Computed values

Q: What does DFT (r2SCAN) give for C1 Dy2 Fe2 Si2 (C2/m, no. 12)?
A: The density of electronic states at εF is 0.34 per eV per atom.

Task: estimate the DFT (r2SCAN) result for In3 Ni2 Y1 (P6/mmm, no. 191).
Answer: mean atomic volume 19 Å³ per atom